Compound; Symmetry; Theory; Result
Mn3Pd4Al; I4/mmm; r2SCAN; "EFG tensor eigenvalue V_zz for Pd 4.47 ×10²¹ V/m²; EFG asymmetry parameter η at the Pd site 0.53; magnitude of C_Q(Pd) 71.3 MHz; position of the highest-frequency peak in the palladium NQR spectrum 20.4 MHz; EFG tensor eigenvalue V_zz for Al -0.35 ×10²¹ V/m²; EFG asymmetry parameter η at the Al site 0.00"
Ba2Pd3AuSb4; P-4m2; r²SCAN+rVV10; "EFG tensor eigenvalue V_zz for Ba 1.46 ×10²¹ V/m²; EFG asymmetry parameter η at the Ba site 0.85; magnitude of C_Q(Ba) 8.31 MHz; position of the highest-frequency peak in the barium NQR spectrum 4.63 MHz"
Mn2NiPd9; P4/mmm; r2SCAN; "EFG tensor eigenvalue V_zz for Mn -0.09 ×10²¹ V/m²; EFG asymmetry parameter η at the Mn site 0.00; magnitude of C_Q(Mn) 0.685 MHz; position of the highest-frequency peak in the manganese NQR spectrum 0.206 MHz; EFG tensor eigenvalue V_zz for Ni 4.14 ×10²¹ V/m²; EFG asymmetry parameter η at the Ni site 0.00"
Ba6Rh2S; R-3; r2SCAN; "EFG tensor eigenvalue V_zz for S -1.00 ×10²¹ V/m²; EFG asymmetry parameter η at the S site 0.00; magnitude of C_Q(S) 1.67 MHz; position of the highest-frequency peak in the sulfur NQR spectrum 0.835 MHz"
LaScSb; P4/nmm; r²SCAN+rVV10; "EFG tensor eigenvalue V_zz for Sb 4.14 ×10²¹ V/m²; EFG asymmetry parameter η at the Sb site 0.00; magnitude of C_Q(Sb) 54.3 MHz; position of the highest-frequency peak in the antimony NQR spectrum 16.3 MHz"
Sr2Rh3PdGe4; P-4m2; r2SCAN; "EFG tensor eigenvalue V_zz for Sr 1.54 ×10²¹ V/m²; EFG asymmetry parameter η at the Sr site 0.40; magnitude of C_Q(Sr) 11.4 MHz; position of the highest-frequency peak in the strontium NQR spectrum 1.87 MHz; EFG tensor eigenvalue V_zz for Pd 6.86 ×10²¹ V/m²; EFG asymmetry parameter η at the Pd site 0.00"
MnNi4Ir; Cmmm; r2SCAN; "EFG tensor eigenvalue V_zz for Mn 1.19 ×10²¹ V/m²; magnitude of C_Q(Mn) 9.48 MHz; position of the highest-frequency peak in the manganese NQR spectrum 2.83 MHz"
Al2SiTe6; C2/c; r²SCAN+rVV10; "EFG tensor eigenvalue V_zz for Al -2.29 ×10²¹ V/m²; EFG asymmetry parameter η at the Al site 0.79; magnitude of C_Q(Al) 8.10 MHz; position of the highest-frequency peak in the aluminum NQR spectrum 2.22 MHz; EFG tensor eigenvalue V_zz for Si -2.15 ×10²¹ V/m²; EFG asymmetry parameter η at the Si site 0.70"
SrLuCuTe3; Cmcm; r²SCAN+rVV10; "EFG tensor eigenvalue V_zz for Sr -2.17 ×10²¹ V/m²; EFG asymmetry parameter η at the Sr site 0.44; magnitude of C_Q(Sr) 16.0 MHz; position of the highest-frequency peak in the strontium NQR spectrum 2.63 MHz; EFG tensor eigenvalue V_zz for Lu -2.40 ×10²¹ V/m²; EFG asymmetry parameter η at the Lu site 0.83"
K2MnTiS4; Fddd; r²SCAN+rVV10; "EFG tensor eigenvalue V_zz for S 2.06 ×10²¹ V/m²; EFG asymmetry parameter η at the S site 0.14; magnitude of C_Q(S) 3.46 MHz; position of the highest-frequency peak in the sulfur NQR spectrum 1.74 MHz"
KTlIrF6; P-31c; r2SCAN; "EFG tensor eigenvalue V_zz for K 1.82 ×10²¹ V/m²; EFG asymmetry parameter η at the K site 0.13; magnitude of C_Q(K) 2.66 MHz; position of the highest-frequency peak in the potassium NQR spectrum 1.33 MHz; EFG tensor eigenvalue V_zz for Tl 6.71 ×10²¹ V/m²; EFG asymmetry parameter η at the Tl site 0.99"
ScTa2S6; C2/m; r²SCAN+rVV10; "EFG tensor eigenvalue V_zz for Sc -1.26 ×10²¹ V/m²; EFG asymmetry parameter η at the Sc site 0.41; magnitude of C_Q(Sc) 6.72 MHz; position of the highest-frequency peak in the scandium NQR spectrum 1.42 MHz; EFG tensor eigenvalue V_zz for Ta -11.9 ×10²¹ V/m²; EFG asymmetry parameter η at the Ta site 0.35"
Ag2SO4; I-42m; r2SCAN; "EFG tensor eigenvalue V_zz for O 13.6 ×10²¹ V/m²; EFG asymmetry parameter η at the O site 0.35; magnitude of C_Q(O) 8.44 MHz; position of the highest-frequency peak in the oxygen NQR spectrum 2.48 MHz"
CaIr2Al9; P6/mmm; r2SCAN; "EFG tensor eigenvalue V_zz for Ca -0.89 ×10²¹ V/m²; EFG asymmetry parameter η at the Ca site 0.00; magnitude of C_Q(Ca) 0.874 MHz; position of the highest-frequency peak in the calcium NQR spectrum 0.187 MHz"
Li3Sr2PaSe6; C2/m; r²SCAN+rVV10; "EFG tensor eigenvalue V_zz for Sr 1.76 ×10²¹ V/m²; EFG asymmetry parameter η at the Sr site 0.63; magnitude of C_Q(Sr) 13.0 MHz; position of the highest-frequency peak in the strontium NQR spectrum 2.09 MHz; EFG tensor eigenvalue V_zz for Pa -0.86 ×10²¹ V/m²; EFG asymmetry parameter η at the Pa site 0.04"
Pd3CuAu4; C2/m; r2SCAN; "EFG tensor eigenvalue V_zz for Cu 0.93 ×10²¹ V/m²; EFG asymmetry parameter η at the Cu site 0.17; magnitude of C_Q(Cu) 4.95 MHz; position of the highest-frequency peak in the copper NQR spectrum 2.49 MHz"